| formula | symmetry | method | remark | result |
|---|---|---|---|---|
| HfWCu | P4/nmm | DFT-PBEsol | - | unit cell volume (Z = 2) 95.37 Å³; volume per atom 15.90 Å³ |
| RbTlUO4 | I4mm | DFT-r2SCAN | - | unit cell volume 268.7 Å³; number of atoms in the cell 14; volume per atom 19.19 Å³ |
| YAl | Pm-3m | HSEsol | - | unit cell volume (2 atoms) 45.26 Å³ |
| Y5Sn3 | P63/mcm, no. 193 | DFT-r2SCAN | - | unit cell volume (Z = 2) 457.9 Å³; volume per atom 28.62 Å³ |
| B1 YTe | - | DFT-PBE | - | unit cell volume (8 atoms) 234.6 Å³ |
| MgHg | R-3m, no. 166 | DFT-PBEsol | - | unit cell volume (hexagonal axes) 129.0 Å³; number of formula units Z 3 |
| AlGaH6 | Imma, no. 74 | DFT-PBE | doubtful | unit cell volume 389.2 Å³; number of atoms in the cell 32 |
| ZrPtS3Se | Pm, no. 6 | SCAN+rVV10 | - | unit cell volume 129.2 Å³; number of formula units Z 1; volume per atom 21.53 Å³ |
| CsCl-type ScAu | - | HSEsol | - | unit cell volume (Z = 1) 37.96 Å³ |
| chalcopyrite LiInTe2 | - | r2SCAN0 | - | unit cell volume 526.2 Å³; number of formula units Z 4 |
| GeZrO4 | Cmmm, no. 65 | DFT-PBE | - | unit cell volume 137.7 Å³; number of formula units Z 2 |
| La2CuAu3Pb4 | P-4m2, no. 115 | DFT-r2SCAN | - | unit cell volume (10 atoms) 258.0 Å³; volume per atom 25.80 Å³ |
| Ti2Ni4InGa | P4/mmm, no. 123 | DFT (LDA) | - | unit cell volume 102.7 Å³; number of formula units Z 1; volume per atom 12.84 Å³ |
| Hf3Zr3As3PN2 | Cm, no. 8 | PET-OMAD-S (machine-learned potential) | - | unit cell volume (Z = 2) 394.0 Å³ |
| AgCr4MnSe8 | F-43m, no. 216 | DFT-r2SCAN | - | unit cell volume 1210 Å³; number of formula units Z 4 |
| MnFe3Ni2Ge2 | Fmmm, no. 69 | DFT-PBEsol | - | unit cell volume 366.5 Å³; number of formula units Z 4 |
| HfTiN | P3m1, no. 156 | DFT-r2SCAN | - | unit cell volume (Z = 1) 41.88 Å³ |
| CsCuTe3Se | P212121, no. 19 | r2SCAN+rVV10 | - | unit cell volume 797.3 Å³; number of formula units Z 4 |
| Ru2Ir2Si3P | P21/c, no. 14 | DFT-r2SCAN | - | unit cell volume 435.2 Å³; number of formula units Z 4; volume per atom 13.60 Å³ |
| CoNiSi2 | Pmn21, no. 31 | GFN1-xTB (tight binding) | - | unit cell volume 208.4 Å³; number of atoms in the cell 16 |
| Nb2O5 | Cmmm, no. 65 | DFT-r2SCAN | - | unit cell volume 193.4 Å³; number of atoms in the cell 14 |
| Ca2SbAu | I4/mmm, no. 139 | MACE-MPA-0 (machine-learned potential) | - | unit cell volume 214.7 Å³; number of atoms in the cell 8; volume per atom 26.84 Å³ |
| Ti2Mn3Fe | P63/mmc, no. 194 | DFT-r2SCAN | - | unit cell volume 158.0 Å³; number of atoms in the cell 12; volume per atom 13.17 Å³ |
| PdRuF7 | P-1 | r2SCAN+rVV10 | - | unit cell volume 115.2 Å³; number of atoms in the cell 9 |